At the r2SCAN level, Sr2Ag6In in P-3m1 shows an elastic shear modulus of 13.4 GPa, an E of 37.4 GPa, a Poisson coefficient of 0.39, a volumetric mass density of 7.46 g/cc, a hydrostatic bulk modulus of 58.0 GPa and an A^U of 1.9.
At the r2SCAN level, GeTe₃Y₄ in Cmmm, no. 65 shows an elastic shear modulus of 39 GPa and an E of 96 GPa.
According to r2SCAN, Nd₂Si₃Zn in P6/mmm, no. 191 has an elastic shear modulus of 66 GPa and an E of 159 GPa.
At the r2SCAN level, Al2O3 in C2/c shows an elastic shear modulus of 123 GPa, an E of 311 GPa, a Poisson coefficient of 0.26, a volumetric mass density of 3.68 g/cc, a hydrostatic bulk modulus of 216 GPa and an A^U of 0.76. In the lab, Al2O3 (R-3c) shows a shear modulus of 159 GPa (ceramic, 99.9% alumina, ivory grade). In the lab, Al2O3 (corundum, R-3c) shows a bulk modulus of 252 GPa. In the lab, Al2O3 (hexagonal, R-3c) shows a Poisson's ratio of 0.27 (single crystal). In the lab, Al2O3 (α (corundum), R-3c) shows a density of 3.96 g/cm³ (ceramic, 99.9% pure). In the lab, Al2O3 (α, R-3c) shows a Young's modulus of 390 GPa (ceramic).
According to r2SCAN+rVV10, BaGe₇P₁₂ in R3̄, no. 148 has an elastic shear modulus of 39 GPa and an E of 94 GPa.
According to r2SCAN, TaAlB in Cmcm has an elastic shear modulus of 139 GPa and an E of 341 GPa.
According to r2SCAN+U, CoLa₂NiO₆ in P2₁/c, no. 14 has an elastic shear modulus of 72 GPa and an E of 188 GPa.
According to r2SCAN, BaRhAl9 in P63/mmc has an elastic shear modulus of 37.6 GPa, an E of 96.9 GPa, a Poisson coefficient of 0.29, a volumetric mass density of 3.86 g/cc, a hydrostatic bulk modulus of 73.3 GPa and an A^U of 1.0.
At the r2SCAN level, Co₆Mn₅Si in Immm, no. 71 shows an elastic shear modulus of 129 GPa and an E of 322 GPa.
According to r2SCAN+rVV10, NaAu(CN₃S₂)₂·3H₂O in P1̄, no. 2 has an elastic shear modulus of 6.7 GPa, an E of 18.1 GPa, a Poisson coefficient of 0.34, a volumetric mass density of 2.82 g/cc, a hydrostatic bulk modulus of 17.3 GPa and an A^U of 4.4.
At the r2SCAN+rVV10 level, Ac₂GaN₃ in C2/c, no. 15 shows an elastic shear modulus of 63 GPa and an E of 162 GPa.
At the r2SCAN level, Al₁₂Ba₇KNaO₂₄Te in Pm, no. 6 shows an elastic shear modulus of 42 GPa and an E of 108 GPa.
According to r2SCAN+U, InMoO4 in P21/c has an elastic shear modulus of 67.4 GPa, an E of 179 GPa, a Poisson coefficient of 0.33, a volumetric mass density of 6.33 g/cc, a hydrostatic bulk modulus of 171 GPa and an A^U of 0.42.
At the r2SCAN+U level, Cr₃NiO₁₂Y₄ in P1̄, no. 2 shows an elastic shear modulus of 97.7 GPa, an E of 252 GPa, a Poisson coefficient of 0.29, a volumetric mass density of 5.78 g/cc, a hydrostatic bulk modulus of 198 GPa and an A^U of 0.11.
At the r2SCAN level, Ba₂BiLaO₆ in P2₁/c, no. 14 shows an elastic shear modulus of 48.2 GPa, an E of 127 GPa, a Poisson coefficient of 0.32, a volumetric mass density of 7.00 g/cc, a hydrostatic bulk modulus of 115 GPa and an A^U of 0.27.
At the r2SCAN+U level, Mg5VO6 in P2/m shows an elastic shear modulus of 130 GPa and an E of 310 GPa.